Simulation summary

Crystal  Symmetry  System  Theory  Remark  Electron effective mass [m_e]
Ge3Cl2Br4  P-3m1, #164  under biaxial strain of +3.6% in the (0001) plane, other dimensions fixed  r2SCAN+rVV10  doubtful: the result may have an error that comes from the set-up or the analysis  0.52
Sn3ZnMg2O6  Fmm2, #42  -  TASK  -  0.34